Computed values

PBEsol gives FeIr3 (P63/mmc) (remark: not the ground state) a total magnetization of 2.52 μB per formula unit.